| Formula | Symmetry | Theory | Remark | Result |
|---|---|---|---|---|
| AlPtCo2 | Pmmm | r2SCAN+rVV10 | another spin order may be lower | magnetic moment 3.18 μB per formula unit |
| Li2PdF5 | P-1 | r2SCAN | - | magnetic moment 0.00 μB/formula unit |
| SnFe3 | Fm-3m | PW91 | - | magnetic moment 6.43 μB/formula unit |
| Al7Ti2Sc | Cmmm | r2SCAN | - | total magnetic moment 0.00 μB per formula unit |
| α-PbF2 | Pnma | PBE0 | - | net magnetic moment 0.00 μB/formula unit |
| IrAgF6 | C2/m | r2SCAN | - | net magnetic moment 0.00 μB/formula unit |
| Fe6CoNi3 | P4mm | PBEsol | another spin order may be lower | total magnetic moment per formula unit 17.96 μB |
| YCe2Rb3S6 | C2/m | r2SCAN+rVV10 | - | total spin moment per formula unit 2.00 μB |
| TiTl3CsO4 | P1 | HSEsol | - | total magnetic moment 0.00 μB per formula unit |
| BaSrLa2CoTe2O12 | R3 | OFR2 | another spin order may be lower | net moment 3.00 μB/formula unit |
| CuAg2Co | P4/mmm | BEEF-vdW | another spin order may be lower | magnetic moment 1.74 μB/formula unit |
| Ni8PtFe3 | Pmmm | PBEsol | another spin order may be lower | total spin moment 13.87 μB/formula unit |
| LaB3O6 | R3 | r2SCAN | - | net moment per formula unit 0.00 μB |
| Ag2Mn3Ge3 | Pn-3m | PBE | another spin order may be lower | magnetic moment 2.94 μB per formula unit |
| MnCaF6 | C2/m | r2SCAN | other calculations of this phase find no net moment | magnetic moment per formula unit 3.00 μB |
| Mg4TeSe3 | Pmn21 | r2SCAN+rVV10 | - | net moment per formula unit 0.00 μB |
| NpPO4F | P2_1/c | r2SCAN | - | magnetic moment per formula unit 0.00 μB |
| Pd2V2GeSi | Pmc2_1 | HSE06 | another spin order may be lower | net magnetic moment 4.65 μB per formula unit |
| MnFeP2O7 | Pc | r2SCAN+U | - | net moment 0.00 μB/formula unit |
| MoZrO5 | P4/nmm | rev-vdW-DF2 | - | total magnetic moment 0.00 μB per formula unit |
| Sn4Mn | Fmmm | optB86b-vdW | - | magnetic moment per formula unit 0.00 μB |
| chalcopyrite CaGeN2 | - | HSE06 | - | total magnetic moment per formula unit 0.00 μB |
| TlI2 | P-3m1 | r2SCAN+rVV10 | - | magnetic moment 0.00 μB per formula unit |
| FeMnPt3Ni | P4mm | WC | not the ground state | magnetic moment 7.85 μB per formula unit |
| Ta2Be2CN2 | R-3m | r2SCAN | - | net magnetic moment per f.u. 0.00 μ_B |
| Al2FeMn | I4/mmm | r2SCAN | - | magnetic moment per formula unit 0.00 μB |
| PtRhMgSc | P4_2/mmc | r2SCAN | - | total magnetic moment per formula unit 0.00 μB |
| MoCr3O8 | P2_1/c | r2SCAN+U | the magnetic order is undecided | net moment 8.00 μB/formula unit |
| Mn2ScO6H | Cm | r2SCAN+rVV10 | - | magnetic moment 0.00 μB/formula unit |
| AgCuAsO4 | I-4 | r2SCAN | other calculations of this phase find no net moment | total spin moment 1.00 μB per formula unit |
| Sc5Si4 | Pnma | r2SCAN | the magnetic order is undecided | magnetic moment 1.32 μB/formula unit |
| PtFe5 | R-3m | HSE06 | not the ground state | net magnetic moment 15.70 μB/formula unit |